First-principles data

DFT-r2SCAN run on MnLiSb (P4/nmm) finished: energy above hull (E_hull) = 20 meV/atom, cohesive energy (E_coh) = 2.95 eV atom⁻¹, ρ_calc = 4.51 g/cc, energy of formation including the spin-orbit interaction = -0.495 eV atom⁻¹
DFT-r2SCAN run on Al₂GaNi₅ (I4/mmm) finished: L* value = 78, CIE a* = -1, b* coordinate in CIELAB colour space = 9, C*_ab = 9
DFT-r2SCAN run on Sc2NiIn2Sn4 (Cmmm) finished: λ at the reflectance dip = 580 nm, reflectance R(λ_dip) = 54 %
r2SCANh run on ordered Ag₂Hf₀.₇₅Zr₀.₂₅P₂O₈ (P1̄) finished: calculated E_gap = 4.3 eV